Simulation summary

Calculations on Mg14CoVO16 (Pmmm) (evaluated at temperature T = 300 K) with r2SCAN+U yield a Λ_median of heat-carrying phonons of 210 nm, a median phonon group velocity (heat-carrying modes) of 5.7 km/s and a τ_median of heat-conducting phonons of 39 ps.